compound, theory, softest optical mode frequency at q = 0 (negative if unstable) [cm-1], linear CTE α_avg (300 K) [ppm/K], Grüneisen constant γ at 300 K, C_P(T = 300 K) [J/(mol K)], entropy S at T = 298.15 K [J/(mol K)]
CrB-type HfNi, DFT (PBEsol), 94.19, 8.250, 1.577, 49.22, 74.20